DFT results

crystal	space group	case	method	remark	result
litharge (OPb)	-	C(O)	r²SCAN+rVV10 with HSE06 band edges	further charges may be stable	trap level Et − Ev (−1/−2) 1.45 eV; trap depth Ec − Et (−1/−2) 0.44 eV
orthorhombic Ag2O3Si	P2_12_12_1	Cr(Ag), 4a site at (0.1, 0.13, 0.62)	DD-RSH-CAM	further charges may be stable	trap level Et − Ev (+2/+1) 1.50 eV; trap depth Ec − Et (+2/+1) 1.65 eV
Y3Ga5O12	Ia-3d	Si on Ga's site, site 24d at 0.38 0 0.25	HSE	-	trap level Et − Ev (+1/0) 5.32 eV; trap depth Ec − Et (+1/0) 0.03 eV
tetragonal AgGaGeS4	I-4	Ge(Ga)	r²SCAN with HSE06 band edges	-	trap level Et − Ev (+1/0) 2.16 eV; trap depth Ec − Et (+1/0) 0.91 eV; trap level Et − Ev (0/−1) 2.21 eV; trap depth Ec − Et (0/−1) 0.86 eV
zinc-blende BeTe	-	F(Te)	HSE	further charges may be stable	trap level Et − Ev (+1/−1) 1.86 eV; trap depth Ec − Et (+1/−1) 0.83 eV; trap level Et − Ev (−1/−2) 2.03 eV; trap depth Ec − Et (−1/−2) 0.67 eV
monoclinic Ag2GeHgS4	Pc	Ge(Hg)	r²SCAN with HSE06 band edges	further charges may be stable	trap level Et − Ev (+2/0) 0.84 eV; trap depth Ec − Et (+2/0) 0.70 eV
Cu3In2GaSe6	C2	Mg on Cu's site, site 2b at 0 0.25 0.5	HSE	-	trap level Et − Ev (+1/0) 0.95 eV; trap depth Ec − Et (+1/0) 0.00 eV
orthorhombic ordered InAs0.75P0.25	Pmm2	V(In), 1a site at (0, 0, 0)	r²SCAN+rVV10 with HSE06 band edges	further charges may be stable	trap level Et − Ev (+1/−3) 0.56 eV; trap depth Ec − Et (+1/−3) 0.08 eV
orthorhombic Cd4OS3	Pmn2_1	V(S), 2a site at (0, 0.15, 0.61)	r²SCAN with HSE06 band edges	further charges may be stable	trap level Et − Ev (+2/0) 1.45 eV; trap depth Ec − Et (+2/0) 0.32 eV
Mg3Se2S	Cc	F on S's site	HSE	-	trap level Et − Ev (+1/0) 3.16 eV; trap depth Ec − Et (+1/0) 0.69 eV; trap level Et − Ev (0/−1) 3.46 eV; trap depth Ec − Et (0/−1) 0.39 eV
wurtzite OZn	P6_3mc	N(O)	r²SCAN	the host may rearrange around N_O(+3)	trap level Et − Ev (+3/0) -0.55 eV
w-BN	P63mc	interstitial N	HSE	-	trap level Et − Ev (+1/0) 1.24 eV; trap depth Ec − Et (+1/0) 5.29 eV; trap level Et − Ev (0/−1) 2.84 eV; trap depth Ec − Et (0/−1) 3.70 eV
SrMg2Sb2	P-3m1	O on Sb's site	HSE	-	trap level Et − Ev (+1/0) 1.00 eV; trap depth Ec − Et (+1/0) 0.50 eV; trap level Et − Ev (0/−1) 1.38 eV; trap depth Ec − Et (0/−1) 0.12 eV
polar orthorhombic HfO2	Pca2_1	(La(Hf)–Ta(Hf)) defect complex	r²SCAN	the host may rearrange around La_Hf–Ta_Hf(+2)	trap level Et − Ev (+2/+1) -0.13 eV
Cu2MgSiS4	I-42m	Si on Mg's site	r²SCAN with HSE06 band edges	-	trap level Et − Ev (+2/+1) 0.97 eV; trap depth Ec − Et (+2/+1) 2.01 eV; trap level Et − Ev (+1/0) 1.16 eV; trap depth Ec − Et (+1/0) 1.81 eV; trap level Et − Ev (0/−1) 2.34 eV; trap depth Ec − Et (0/−1) 0.64 eV
wurtzite AlN	P6_3mc	(B(Al)–Be(Al)) defect complex	HSE	-	trap level Et − Ev (0/−1) 1.51 eV; trap depth Ec − Et (0/−1) 4.09 eV